crystal & symmetry & theory & result \\
\hline
lithium hexafluorostannate (Li$_{2}$SnF$_{6}$) & P$\bar{3}$1m & r2SCAN & unit cell volume 95.63 Å³; number of atoms in the cell 9 \\
Ir6Pt2B8IBr2 & P-1 & PBEsol & unit cell volume (38 atoms) 715.2 Å³ \\
Sr$_{2}$CBi & I$\bar{4}$2d & r²SCAN+rVV10 & unit cell volume 943.4 Å³; number of formula units Z 8 \\
Cd$_{7}$S$_{4}$Se$_{3}$ & R3m & PET-MAD-S 1.6+D3(BJ) (machine-learned potential) & unit cell volume (hexagonal axes, Z = 3) 1107 Å³ \\